Calculated properties

Compound  Space group  Theory  Result
YTaN2O  #46  MACE-MPA-0 (machine-learned potential)  volume of the unit cell 254.6 Å³; number of formula units Z 4
MgSc2SiO6  #148  r2SCAN+rVV10  unit-cell volume (hexagonal axes, 30 atoms) 292.3 Å³
half-Heusler ScPtSb  -  MACE-MPA-0 (machine-learned potential)  unit-cell volume 259.2 Å³; number of atoms in the cell 12
Ga2SiO5  #62  PBE  cell volume (32 atoms) 375.1 Å³; volume per atom 11.72 Å³
Ca2La4CoNi3  #8  PBEsol  conventional cell volume (Z = 2) 502.8 Å³
CeNiO3  #167  PET-OMat-S (machine-learned potential)  volume of the conventional unit cell (hexagonal axes) 356.8 Å³; number of atoms in the cell 30; volume per atom 11.89 Å³
Na2MgGeTe4  #121  HISS  cell volume V (Z = 2) 478.2 Å³
VW  #227  r2SCAN+SOC  unit-cell volume (16 atoms) 233.1 Å³
BaAu3Ga  #107  r2SCAN  unit cell volume (Z = 2) 235.9 Å³
K3Bi2  #15  PBE  cell volume (20 atoms) 867.8 Å³
ScNbO4  #115  LDA  cell volume V (6 atoms) 60.79 Å³
beta-Bi2O3  -  r2SCAN+rVV10  volume of the unit cell 334.6 Å³; number of formula units Z 4